Computed values

Compound; Symmetry; Theory; Mean Bader charge (Ag) [e]; Mean Bader charge (Zn) [e]; Mean Bader charge (Al) [e]
triclinic Ag5Zn2Al2; P-1, triclinic; r2SCAN meta-GGA; -0.47; 0.16; 1.00